Simulation summary

When Mg2TiIn4 (space group I4/mmm) is calculated with r²SCAN, the intensity reflection coefficient at 450 nm is 66 %, the intensity reflection coefficient at 550 nm is 64 %, the intensity reflection coefficient at 633 nm is 62 % and the intensity reflection coefficient at 650 nm is 62 %.

When La3Pd4P4 (space group Immm) is calculated with r²SCAN, the intensity reflection coefficient at 450 nm is 39 %, the intensity reflection coefficient at 550 nm is 43 %, the intensity reflection coefficient at 633 nm is 44 % and the intensity reflection coefficient at 650 nm is 44 %.

We ran r²SCAN on CsCl-type GdAg (space group Pm-3m) and found that its intensity reflection coefficient at 450 nm is 38 %, its intensity reflection coefficient at 550 nm is 39 %, its intensity reflection coefficient at 633 nm is 52 % and its intensity reflection coefficient at 650 nm is 54 %.

When TaCrCo (space group Imma) is calculated with r²SCAN, the intensity reflection coefficient at 450 nm is 59 %, the intensity reflection coefficient at 550 nm is 60 %, the intensity reflection coefficient at 633 nm is 61 % and the intensity reflection coefficient at 650 nm is 61 %.

When TiNbO4 (space group Cmmm) is calculated with r2SCAN+U, the intensity reflection coefficient at 450 nm is 14 %, the intensity reflection coefficient at 550 nm is 9 %, the intensity reflection coefficient at 633 nm is 15 % and the intensity reflection coefficient at 650 nm is 16 %.

When Fe2CoPt (space group P4/mmm) is calculated with r²SCAN, the intensity reflection coefficient at 450 nm is 61 %, the intensity reflection coefficient at 550 nm is 62 %, the intensity reflection coefficient at 633 nm is 65 % and the intensity reflection coefficient at 650 nm is 65 %.

We ran r²SCAN on SrCaAuAl (space group Amm2) and found that its intensity reflection coefficient at 450 nm is 49 %, its intensity reflection coefficient at 550 nm is 58 %, its intensity reflection coefficient at 633 nm is 68 % and its intensity reflection coefficient at 650 nm is 69 %.

We ran r²SCAN on Ca6Cu2Si7 (space group C2/m) and found that its intensity reflection coefficient at 450 nm is 48 %, its intensity reflection coefficient at 550 nm is 44 %, its intensity reflection coefficient at 633 nm is 42 % and its intensity reflection coefficient at 650 nm is 42 %.